Q: What does DFT-r2SCAN give for the (100) surface of RbF·H2O (Pnma) (ending in Rb over F)?
A: The outward relaxation of surface Rb atoms relative to the slab center is -0.31 Å.